tetragonal GdGeOs₂Si (space group I4mm) by r2SCAN => Fermi-level DOS including spin-orbit effects 0.55 per eV per atom
monoclinic Cr₅Se₂Te₆ (space group C2/m) by r2SCAN => Fermi-level DOS including spin-orbit effects 0.33 per eV per atom
Ta11Nb (space group Cmmm) by r2SCAN => Fermi-level DOS including spin-orbit effects 1.28 per eV per atom, SOC-corrected cohesive energy 7.42 eV atom⁻¹
Sr8GeBi5 (space group I-4) by r2SCAN+rVV10 => Fermi-level DOS including spin-orbit effects 0.53 per eV per atom
orthorhombic FeHfMn (space group Imma) by r2SCAN => Fermi-level DOS including spin-orbit effects 0.58 per eV per atom, SOC-corrected cohesive energy 4.79 eV atom⁻¹
orthorhombic Ir₂RuZr₃ (space group Cmmm) by r2SCAN => Fermi-level DOS including spin-orbit effects 0.67 per eV per atom, SOC-corrected cohesive energy 6.74 eV atom⁻¹
tetragonal Cu₈Sn (space group I4/mmm) by r2SCAN => Fermi-level DOS including spin-orbit effects 0.29 per eV per atom
monoclinic MnTe₆V₂ (space group C2/m) by r2SCAN+rVV10 => Fermi-level DOS including spin-orbit effects 0.46 per eV per atom
trigonal Ag₈AuF₆ (space group P3̄) by r2SCAN => Fermi-level DOS including spin-orbit effects 0.11 per eV per atom
Sm3Rh4Sn13 (space group Pm-3n) by r2SCAN => Fermi-level DOS including spin-orbit effects 0.32 per eV per atom
cubic CrMnNbTa (space group F4̄3m) by r2SCAN => Fermi-level DOS including spin-orbit effects 0.53 per eV per atom, SOC-corrected cohesive energy 5.11 eV atom⁻¹
cubic AuRh₂Sn (space group Fm3̄m) by r2SCAN => Fermi-level DOS including spin-orbit effects 0.28 per eV per atom
SrYPt2Ga2 (space group P-3m1) by r2SCAN => Fermi-level DOS including spin-orbit effects 0.44 per eV per atom
orthorhombic Al₅CaPt₃ (space group Cmcm) by r2SCAN => Fermi-level DOS including spin-orbit effects 0.35 per eV per atom, SOC-corrected cohesive energy 4.88 eV atom⁻¹
rhombohedral Ga₄Ir₂LaRh (space group R3̄m) by r2SCAN => Fermi-level DOS including spin-orbit effects 0.37 per eV per atom
2H-NbTe₂ (space group P6₃/mmc) by r2SCAN+rVV10 => Fermi-level DOS including spin-orbit effects 0.56 per eV per atom
orthorhombic Cr₂Pt₈W (space group Immm) by r2SCAN => Fermi-level DOS including spin-orbit effects 0.52 per eV per atom, SOC-corrected cohesive energy 5.32 eV atom⁻¹
tetragonal Hf₂MgSc₉ (space group P4/mmm) by r2SCAN => Fermi-level DOS including spin-orbit effects 1.11 per eV per atom, SOC-corrected cohesive energy 4.07 eV atom⁻¹
CaPtZn2 (space group Cmcm) by r2SCAN => Fermi-level DOS including spin-orbit effects 0.46 per eV per atom, SOC-corrected cohesive energy 3.18 eV atom⁻¹
Li2CuUS4 (space group P2/m) by r2SCAN => Fermi-level DOS including spin-orbit effects 0.33 per eV per atom
rhombohedral Pd₈Sb₃ (space group R3̄c) by r2SCAN => Fermi-level DOS including spin-orbit effects 0.35 per eV per atom
orthorhombic Au₅Mn₂Pd (space group Pbam) by r2SCAN => Fermi-level DOS including spin-orbit effects 0.42 per eV per atom
RuSb (space group Pnma) by r2SCAN => Fermi-level DOS including spin-orbit effects 0.94 per eV per atom
tetragonal Au₄Ba₂GeSn₃ (space group P4̄m2) by r2SCAN => Fermi-level DOS including spin-orbit effects 0.42 per eV per atom